SrYGaTe4 [Pnma, No. 62] | PET-MAD, harmonic, at constant volume, on a structure that the potential relaxed and DFT didn't | harmonic heat capacity at 298 K by a learned potential: 170.1 J/(mol K)
Ag2InSbO6 [Pnnn, No. 48] | PET-OMat, harmonic, at constant volume, on a structure that the potential relaxed and DFT didn't | harmonic heat capacity at 298 K by a learned potential: 207 J/(mol K)
MnAlSi2 [Cmcm, No. 63] | PET-MAD, harmonic, at constant volume, on a structure that the potential relaxed and DFT didn't | harmonic heat capacity at 298 K by a learned potential: 83.6 J/(mol K)
KSrHfWO6 [F-43m] | a learned potential, harmonic, at constant volume, without any electrons' part, on a structure that the potential relaxed and DFT didn't | harmonic heat capacity at 298 K by a learned potential: 201 J/(mol K)